Calculated properties

HSE12s run on diyttrium carbide electride (R-3m) finished: DOS within ~0.2 eV of EF = 0.630 states/eV per atom, average electron speed at the Fermi level = 2.319 10⁵ m/s